Calculated properties

formula  symmetry  experiment  theory  remark  result
Fr2HgI4  P21/m  -  r²SCAN+rVV10  -  energy above hull 0.0 meV/atom; density 5.65 g/cm³; formation energy with spin-orbit coupling -1.163 eV/atom
MgCa<sub>5</sub>Se<sub>6</sub>  C2/m, no. 12  -  r²SCAN+rVV10  -  energy above hull 19 meV/atom; cohesive energy 4.60 eV/atom; density 3.89 g/cm³
BaSrCl2F2  P4mm  -  r²SCAN  -  energy above hull 14 meV/atom; cohesive energy 4.97 eV/atom; density 4.27 g/cm³
VMgBiO<sub>5</sub>  P2<sub>1</sub>/c, no. 14  density = 5.455 g/cm³ (powder, calculated from X-ray cell, X-ray diffraction)  r²SCAN  -  energy above hull 0.0 meV/atom; cohesive energy 5.22 eV/atom; density 5.44 g/cm³; formation energy with spin-orbit coupling -2.306 eV/atom
magnesium orthotellurate (Mg<sub>3</sub>TeO<sub>6</sub>)  P2<sub>1</sub>/c, no. 14  Mg3TeO6 (rhombohedral Mg3TeO6 type, R-3): density = 4.47 g/cm³ (X-ray density)  r²SCAN  -  energy above hull 49 meV/atom; cohesive energy 4.73 eV/atom; density 4.76 g/cm³; formation energy with spin-orbit coupling -2.280 eV/atom
Pu<sub>2</sub>ZnCuO<sub>8</sub>  Cmmm, no. 65  -  r²SCAN+U  -  energy above hull 143 meV/atom; density 8.46 g/cm³
FrSbCl<sub>6</sub>  C2/c, no. 15  -  r²SCAN+rVV10  -  energy above hull 0.0 meV/atom; density 3.89 g/cm³; formation energy with spin-orbit coupling -1.373 eV/atom
C<sub>10</sub>H<sub>5</sub>ClF<sub>2</sub>N<sub>2</sub>OS  P-1, no. 2  -  r²SCAN+rVV10  -  energy above hull 291 meV/atom; cohesive energy 5.15 eV/atom; density 1.81 g/cm³
Er<sub>2</sub>NdNa<sub>3</sub>Se<sub>6</sub>  C2/m, no. 12  -  r²SCAN+rVV10  4f levels left out  energy above hull 5 meV/atom; density 5.58 g/cm³
MgZrN2  I41/amd  -  r²SCAN  -  energy above hull 0.0 meV/atom; cohesive energy 5.85 eV/atom; density 5.21 g/cm³
FrAlN<sub>4</sub>H<sub>8</sub>  P4/n, no. 85  -  r²SCAN+rVV10  -  energy above hull 0.0 meV/atom; density 3.53 g/cm³; formation energy with spin-orbit coupling -0.595 eV/atom
ThCs<sub>2</sub>Po<sub>3</sub>  C2/m, no. 12  -  r²SCAN+rVV10  -  energy above hull 0.0 meV/atom; cohesive energy 3.75 eV/atom; density 6.54 g/cm³; formation energy with spin-orbit coupling -1.131 eV/atom
C₁₂H₁₈AgN₅O₃S  Pmn2₁, #31  -  r²SCAN+rVV10  -  energy above hull 224 meV/atom; cohesive energy 4.52 eV/atom; density 1.96 g/cm³
InNa<sub>2</sub>SbCl<sub>6</sub>  R3, no. 146  -  r²SCAN+rVV10  -  energy above hull 134 meV/atom; cohesive energy 3.02 eV/atom; density 2.96 g/cm³; formation energy with spin-orbit coupling -1.453 eV/atom
thorium oxide selenide (ThOSe)  P4/nmm, no. 129  density = 9.49 g/cm³ (PbFCl type, X-ray density, X-ray diffraction)  r²SCAN  -  energy above hull 0.0 meV/atom; cohesive energy 6.99 eV/atom; density 9.42 g/cm³; formation energy with spin-orbit coupling -3.223 eV/atom
Cu<sub>4</sub>BaSeS<sub>2</sub>  P4/mmm, no. 123  -  r²SCAN  -  energy above hull 61 meV/atom; cohesive energy 3.97 eV/atom; density 6.17 g/cm³
Tm<sub>2</sub>PrRb<sub>3</sub>Se<sub>6</sub>  C2/m, no. 12  -  r²SCAN+rVV10  4f levels left out  energy above hull 7 meV/atom; density 5.51 g/cm³
MgCaCs<sub>2</sub>Sb<sub>2</sub>  P-4m2, no. 115  -  r²SCAN+rVV10  -  energy above hull 7 meV/atom; cohesive energy 2.75 eV/atom; density 4.07 g/cm³; formation energy with spin-orbit coupling -0.888 eV/atom
lithium trihydrogen selenite (Li(H<sub>2</sub>SeO<sub>3</sub>)(HSeO<sub>3</sub>))  Pc, no. 7  density = 3.391 g/cm³  r²SCAN  -  energy above hull 0.0 meV/atom; cohesive energy 3.66 eV/atom; density 3.38 g/cm³
AgPdAs2O7  C2  -  r²SCAN  -  energy above hull 60 meV/atom; cohesive energy 3.87 eV/atom; density 5.56 g/cm³
CdBeSi<sub>2</sub>P<sub>4</sub>  I-4, no. 82  -  r²SCAN  -  energy above hull 48 meV/atom; cohesive energy 3.79 eV/atom; density 3.31 g/cm³
Co<sub>2</sub>NiLi<sub>3</sub>O<sub>6</sub>  C2/m, no. 12  -  r²SCAN+U  -  energy above hull 12 meV/atom; density 5.00 g/cm³
NbAgCs<sub>2</sub>Se<sub>4</sub>  Fddd, no. 70  -  r²SCAN+rVV10  -  energy above hull 0.0 meV/atom; cohesive energy 3.91 eV/atom; density 4.71 g/cm³
BaSnF₄ (barium tetrafluorostannate)  Cmcm, orthorhombic  BaSnF4 (tetragonal, P4/nmm): density = 5.15 g/cm³ (X-ray density)  r²SCAN  -  energy above hull 93 meV/atom; cohesive energy 4.71 eV/atom; density 4.41 g/cm³; formation energy with spin-orbit coupling -3.240 eV/atom